First-principles data

Task: estimate the DFT-PBE result for Hf2V3Ge in P63/mmc, no. 194.
Answer: volume of the unit cell 198.2 Å³, number of formula units Z 2 and volume per atom 16.52 Å³